YPtIn2 [Cmcm] by r²SCAN -> elastic modulus c11 158 GPa, elastic modulus c12 67.9 GPa, elastic modulus c13 99.8 GPa, elastic modulus c22 167 GPa, elastic modulus c23 66.0 GPa, elastic modulus c33 122 GPa
Ba₂SiS₄ [P2₁/m] by r²SCAN+rVV10 -> elastic modulus c11 61.2 GPa, elastic modulus c12 14.8 GPa, elastic modulus c13 27.1 GPa, elastic modulus c22 74.1 GPa, elastic modulus c23 20.8 GPa, elastic modulus c33 65.3 GPa
Ba3Bi [P21/m] by r²SCAN+rVV10 -> elastic modulus c44 13.4 GPa, elastic modulus c55 5.4 GPa, elastic modulus c66 7.6 GPa, elastic modulus c15 2.7 GPa, elastic modulus c25 -0.4 GPa, elastic modulus c35 0.5 GPa
La₄B₄Cl₅ [C2/m] by r²SCAN -> elastic modulus c44 18.6 GPa, elastic modulus c55 22.5 GPa, elastic modulus c66 8.7 GPa, elastic modulus c15 5.2 GPa, elastic modulus c25 -7.5 GPa, elastic modulus c35 16.1 GPa
RhMn₃As₄ [P2/m] by r²SCAN -> elastic modulus c46 7.1 GPa
La6RhBi2 [P-62m] by r²SCAN+rVV10 -> elastic modulus c11 78.5 GPa, elastic modulus c12 36.4 GPa, elastic modulus c13 31.2 GPa, elastic modulus c33 71.0 GPa, elastic modulus c44 22.6 GPa
AgPt₂Fe [P4/mmm] by r²SCAN -> elastic modulus c11 293 GPa, elastic modulus c12 102 GPa, elastic modulus c13 154 GPa, elastic modulus c33 230 GPa, elastic modulus c44 76.9 GPa, elastic modulus c66 43.8 GPa
CaCuGe2O6 [P21/c] by r²SCAN -> elastic modulus c46 -7.4 GPa
Nd3Si2O8Cl [C2/c] by r²SCAN -> elastic modulus c46 -0.8 GPa
NiZr₂Si [P2₁/m] by r²SCAN -> elastic modulus c44 94.8 GPa, elastic modulus c55 67.4 GPa, elastic modulus c66 88.5 GPa, elastic modulus c15 -6.1 GPa, elastic modulus c25 -10.4 GPa, elastic modulus c35 14.9 GPa
CaSe₂ [Pa-3] by r²SCAN+rVV10 -> elastic modulus c11 69.4 GPa, elastic modulus c12 30.4 GPa, elastic modulus c44 12.2 GPa
FeMnYGe₂ [I-4m2] by r²SCAN -> elastic modulus c11 162 GPa, elastic modulus c12 59.0 GPa, elastic modulus c13 60.7 GPa, elastic modulus c33 185 GPa, elastic modulus c44 73.2 GPa, elastic modulus c66 71.3 GPa
IrWSe4 [Cm] by r²SCAN+rVV10 -> elastic modulus c44 60.1 GPa, elastic modulus c55 13.2 GPa, elastic modulus c66 17.1 GPa, elastic modulus c15 1.5 GPa, elastic modulus c25 -6.1 GPa, elastic modulus c35 -29.7 GPa
PdTaHf₂ [P4/mmm] by r²SCAN -> elastic modulus c11 207 GPa, elastic modulus c12 132 GPa, elastic modulus c13 144 GPa, elastic modulus c33 156 GPa, elastic modulus c44 83.3 GPa, elastic modulus c66 71.1 GPa
SrCa2Se3 [P-3m1] by r²SCAN+rVV10 -> elastic modulus c11 94.3 GPa, elastic modulus c12 25.9 GPa, elastic modulus c13 33.2 GPa, elastic modulus c33 88.1 GPa, elastic modulus c44 42.6 GPa, elastic modulus c14 10.7 GPa
SnCa₂SrTe₄ [P2/m] by r²SCAN+rVV10 -> elastic modulus c46 13.4 GPa
AlMnSi [Pnma] by r²SCAN -> elastic modulus c44 212 GPa, elastic modulus c55 208 GPa, elastic modulus c66 176 GPa
Sr2Te2S5 [P-1] by r²SCAN+rVV10 -> elastic modulus c24 10.0 GPa, elastic modulus c25 -5.4 GPa, elastic modulus c26 3.8 GPa, elastic modulus c34 9.9 GPa, elastic modulus c35 -5.1 GPa, elastic modulus c36 -0.5 GPa
C₁₁H₁₄O₃S₂ [P2₁] by r²SCAN+rVV10 -> elastic modulus c46 -2.2 GPa
Zn₂Te₃O₈ [C2/c] by r²SCAN -> elastic modulus c11 65.1 GPa, elastic modulus c12 41.6 GPa, elastic modulus c13 31.3 GPa, elastic modulus c22 110 GPa, elastic modulus c23 20.0 GPa, elastic modulus c33 73.3 GPa
Gd3Cu3Sb4 [I-43d] by r²SCAN -> elastic modulus c11 153 GPa, elastic modulus c12 44.2 GPa, elastic modulus c44 53.3 GPa
ZnPtRh₂Sc₄ [R-3m] by r²SCAN -> elastic modulus c11 200 GPa, elastic modulus c12 97.8 GPa, elastic modulus c13 93.1 GPa, elastic modulus c33 202 GPa, elastic modulus c44 50.4 GPa, elastic modulus c14 -4.6 GPa
VTaInO₆ [C2/c] by r²SCAN+U -> elastic modulus c44 61.4 GPa, elastic modulus c55 83.5 GPa, elastic modulus c66 105 GPa, elastic modulus c15 -8.2 GPa, elastic modulus c25 2.4 GPa, elastic modulus c35 0.9 GPa
Y₂GeO₅ [Pnma] by r²SCAN -> elastic modulus c11 227 GPa, elastic modulus c12 96.1 GPa, elastic modulus c13 96.6 GPa, elastic modulus c22 264 GPa, elastic modulus c23 132 GPa, elastic modulus c33 240 GPa